Q: What does r2SCAN+D3 give for OsOBr (space group Pmmn)?
A: The density is 8.84 g/cm³, the energy above competing phases is 505 meV/atom and the states at Fermi level is 0.39 per eV per atom.

Task: estimate the r2SCAN+rVV10 result for Cd2PCl (space group I-42d).
Answer: density 4.43 g/cm³, energy above competing phases 61 meV/atom and cohesive energy 2.45 eV/atom

Task: estimate the GGA-PBEsol result for NaSrTl2 (space group Fm-3m).
Answer: density 7.35 g/cm³ and states at Fermi level 0.54 per eV per atom

Task: estimate the r2SCAN+rVV10 result for Tl2HgI4 (space group Ama2).
Answer: density 6.74 g/cm³ and cohesive energy 2.17 eV/atom

Task: estimate the r2SCAN+rVV10 result for KBeAlF6 (space group C2).
Answer: density 2.69 g/cm³, energy above competing phases 59 meV/atom and cohesive energy 5.12 eV/atom

Task: estimate the r2SCAN meta-GGA result for V2RhIr (space group Pmmm).
Answer: density 12.20 g/cm³, energy above competing phases 2 meV/atom, cohesive energy 6.01 eV/atom and states at Fermi level 0.40 per eV per atom

Q: What does r2SCAN meta-GGA give for HoZnSbO (space group P4/nmm)?
A: The density is 7.94 g/cm³.

Task: estimate the PBE+U result for Ba2FeSbO6 (space group Cmmm).
Answer: density 6.57 g/cm³

Q: What does r2SCAN meta-GGA give for Ni3Se2S (space group Cmcm)?
A: The density is 6.56 g/cm³, the energy above competing phases is 12 meV/atom and the cohesive energy is 4.04 eV/atom.

Q: What does r2SCAN meta-GGA give for CaCdSiS4 (space group I-4)?
A: The density is 2.73 g/cm³, the energy above competing phases is 79 meV/atom and the cohesive energy is 4.01 eV/atom.

Task: estimate the r2SCAN meta-GGA result for LiCoSeS (space group P3m1).
Answer: density 4.76 g/cm³, energy above competing phases 32 meV/atom and cohesive energy 3.75 eV/atom

Q: What does r2SCAN meta-GGA give for Li7N2Cl (space group C2/m)?
A: The density is 1.64 g/cm³, the energy above competing phases is 51 meV/atom and the cohesive energy is 2.92 eV/atom.

Task: estimate the r2SCAN+rVV10 result for scheelite-type RbRuO4.
Answer: density 3.85 g/cm³ and cohesive energy 4.39 eV/atom

Q: What does r2SCAN+U give for Li2FeTeO6 (space group P1)?
A: The density is 4.61 g/cm³ and the energy above competing phases is 58 meV/atom.

Task: estimate the PBE+U result for K3CoF6 (space group Fm-3m).
Answer: density 2.90 g/cm³
As measured, it has a density of 3.11 g/cm³ (cubic).

Q: What does GGA-PBEsol give for spinel ZnAl2Se4?
A: The density is 4.914 g/cm³, the mean distance to the nearest neighbour is 2.477 Å, the lattice constant a is 10.56 Å and the mean distance from the Se site to its 4 nearest neighbours is 2.524 Å.
Measurements on it find a density of 4.84 g/cm³ (spinel, high-pressure phase, made at 4.5 GPa and 400 C, X-ray density) and a = 10.61 Å (spinel, high-pressure phase, made at 4.5 GPa and 400 C).

Q: What does r2SCAN meta-GGA give for GdBiSb4 (space group P21/m)?
A: The density is 7.56 g/cm³, the energy above competing phases is 46 meV/atom, the cohesive energy is 3.16 eV/atom and the states at Fermi level is 0.17 per eV per atom.

Task: estimate the r2SCAN meta-GGA result for Sr3Fe2O5Cl2 (space group I4/mmm).
Answer: density 4.69 g/cm³, energy above competing phases -22 meV/atom and cohesive energy 5.16 eV/atom

Q: What does r2SCAN+rVV10 give for BaS2O3 (space group P2_1/m)?
A: The density is 3.71 g/cm³, the energy above competing phases is 150 meV/atom and the cohesive energy is 4.78 eV/atom.

Q: What does r2SCAN meta-GGA give for LuRhIn5 (space group P4/mmm)?
A: The density is 9.05 g/cm³, the energy above competing phases is -15 meV/atom, the cohesive energy is 3.58 eV/atom and the states at Fermi level is 0.31 per eV per atom.

Q: What does r2SCAN meta-GGA give for ZnV2O6 (space group I4/mmm)?
A: The density is 1.80 g/cm³, the energy above competing phases is 27 meV/atom and the cohesive energy is 5.40 eV/atom.
Measurements on ZnV2O6 (C2) find a density of 4.35 g/cm³.

Q: What does GGA-PBE give for Cs3Au2Sn2 (space group P-42m)?
A: The density is 4.73 g/cm³, the energy above competing phases is 50 meV/atom and the cohesive energy is 2.38 eV/atom.

Task: estimate the r2SCAN meta-GGA result for NiPtTe2 (space group R-3m).
Answer: density 9.60 g/cm³, cohesive energy 3.97 eV/atom and states at Fermi level 0.46 per eV per atom

Task: estimate the r2SCAN meta-GGA result for PaUAs4 (space group P2_1/m).
Answer: density 9.68 g/cm³, energy above competing phases -10 meV/atom, cohesive energy 4.87 eV/atom and states at Fermi level 0.46 per eV per atom

Task: estimate the r2SCAN+rVV10 result for Na2PtSe2 (space group C2/m).
Answer: density 5.87 g/cm³, energy above competing phases -25 meV/atom and cohesive energy 3.70 eV/atom

Q: What does r2SCAN meta-GGA give for OsV2O6 (space group P-42_1m)?
A: The density is 7.10 g/cm³, the cohesive energy is 5.94 eV/atom and the states at Fermi level is 0.12 per eV per atom.

Q: What does r2SCAN+rVV10 give for MgZnAsF (space group Cmcm)?
A: The density is 4.26 g/cm³, the energy above competing phases is 103 meV/atom and the cohesive energy is 3.48 eV/atom.

Task: estimate the r2SCAN meta-GGA result for LuTiNi2H6 (space group Amm2).
Answer: density 7.55 g/cm³, cohesive energy 3.67 eV/atom and states at Fermi level 0.27 per eV per atom

Q: What does GGA-PBE give for K2Cu2Zr3Se8 (space group C2/m)?
A: The density is 4.70 g/cm³ and the cohesive energy is 4.42 eV/atom.

Q: What does r2SCAN+rVV10 give for V3AsCl3 (space group R-3m)?
A: The density is 4.08 g/cm³, the energy above competing phases is 279 meV/atom and the cohesive energy is 4.20 eV/atom.

Task: estimate the r2SCAN+rVV10 result for K2PdCl4 (space group C2/m).
Answer: density 2.82 g/cm³, energy above competing phases 29 meV/atom and cohesive energy 3.28 eV/atom
In the lab, K2PdCl4 (P4/mmm) shows a density of 2.67 g/cm³ (298 K).

Task: estimate the r2SCAN meta-GGA result for BaO (space group Cmcm).
Answer: density 5.57 g/cm³, energy above competing phases 46 meV/atom and cohesive energy 5.15 eV/atom
Experiment gives BaO (Fm-3m) a density of 5.992 g/cm³ and a cohesive energy of 984 kJ/mol (heats of formation).